Calculations on orthorhombic Cs2CrP2 (space group Cmcm) with r2SCAN+rVV10 yield a unit cell volume of 632.0 Å³ and a number of formula units Z of 4.
Calculations on Pt5Ge2 (space group C2/c) with PBEsol yield a unit-cell volume of 444.4 Å³ and a number of atoms in the cell of 28.
Calculations on cubic Zr3Ga (space group Pm-3m) with HISS yield a unit-cell volume (Z = 1) of 82.21 Å³.
Calculations on tetragonal Y2O2Se (space group I4/mmm) with SevenNet-l3i5 (machine-learned potential) yield a unit cell volume (10 atoms) of 181.0 Å³ and a volume per atom of 18.10 Å³.